First-principles data

We ran HSE06 on triclinic Al5GaN5As (P1, triclinic) (-2.4% biaxial strain in the (001) plane) and found that its distance from nitrogen to the furthest atom in its first coordination sphere is 2.006 Å and its out-of-plane strain normal to (001) is 1.934 %.
When NbPd2Cu (I4/mmm) is calculated with r2SCAN, the per-atom electron population of the occupied Nb(4d) states is 4.2, the centre of gravity of the occupied Nb 4d states with respect to the Fermi energy is -3.03 eV, the per-atom electron population of the occupied Pd(4d) states is 9.2, the centre of gravity of the occupied Pd 4d states with respect to the Fermi energy is -4.04 eV, the per-atom electron population of the occupied Cu(3d) states is 9.7 and the centre of gravity of the occupied Cu 3d states with respect to the Fermi energy is -3.22 eV.
When tetragonal ZnTl2SiP4 (I-42m, tetragonal) is calculated with r²SCAN+SOC (remark: doubtful), the electron effective mass is 0.14 m_e.
When monolayer HfS2 on TaC(100) is calculated with r²SCAN+rVV10, the work of separation without relaxation is 1.073 J/m^2, the interfacial separation d_int is 2.715 Å, the contact work function is 3.682 eV and the vacuum level change (sheet-covered minus bare surface) is 1.337 eV.
We ran LDA on orthorhombic PtNiGeSi (Pmm2, orthorhombic) and found that its E_form is -0.40 eV/atom.
When trigonal Ba2SrZr2TiO9 (P-3m1, trigonal) (on the lattice of Ba2SrZr2PbO9) is calculated with PBEsol (remark: doubtful), the reciprocal of the direction-averaged inverse hole effective mass is 1.271 m_e.
When monoclinic Ca8In2Bi (C2/m, monoclinic) is calculated with r2SCAN, the average Bader charge of Ca is 1.17 e, the average Bader charge of In is -3.21 e and the average Bader charge of Bi is -2.64 e.
When P-4m2 InGaP2(001) [zincblende (100)] on F-43m AlAs(100), fit 2 is calculated with r²SCAN+rVV10, the distance between the closest film and substrate atoms is 2.39 Å.
When SnSe2/HfSe3 bilayer is calculated with r²SCAN+rVV10 with HSE06 band edges (remark: this method failed a lab check: barrier for holes), the VBM of HfSe3 relative to SnSe2 is 0.760 eV.
When monoclinic AlPSe3 (C2/m, monoclinic) is calculated with r²SCAN+rVV10 shifted to the HSE06 gap, the calculated E_onset − E_g is 0.27 eV, the photon energy hν at the 10 per micron onset of direct absorption is 3.07 eV, the direct contribution to the absorption coefficient at 589 nm is 0.91 per μm and the photovoltaic efficiency limit of a 0.5 μm film from direct optical transitions is 19.6 %.
When Ti3AlC(110) [Pm-3m] on top of Te3SeO8(001) [P-1] is calculated with r²SCAN+rVV10 (remark: this method failed a lab check: work of separation), the separation work is 6.39 J/m^2.
We ran r2SCAN on CuAs2O4 (P42/mbc) (at 300 K) and found that its median velocity of phonons carrying heat along the best-conducting direction is 2.4 km s⁻¹ and its median lifetime of phonons carrying heat along the best-conducting direction is 1.2 ps.
When orthorhombic K4BaBr6 (Cmcm, orthorhombic) is calculated with r²SCAN+rVV10, the m_h* (∥ c) is 1.2 m_e, the b-axis hole mass m_h,b is 6.8 m_e and the hole mass along the a-axis is 7.5 m_e.
We ran r2SCAN on hexagonal CeZnGe (P6_3/mmc, hexagonal) and found that its V/N is 22.3 A^3/atom.
When a carbon-vacancy complex in Si (silicon) is calculated with HSE06, the spin magnetic moment in the +1 charge state is 1 μ_B and the spin magnetic moment in the -1 charge state is 1 μ_B.
We ran PBEsol on orthorhombic ordered Mg0.75Zn0.25O (Pmmm, orthorhombic) (-2.4% biaxial strain in the (001) plane) and found that its min. optical phonon freq. at Γ (imag. as negative) is 151.4 cm^-1, its average κ_L at room temperature is 23.64 W/m-K and its lattice thermal conductivity (κ_xx + κ_yy + κ_zz)/3 at room temperature with one isotope per element is 24.70 W/m-K.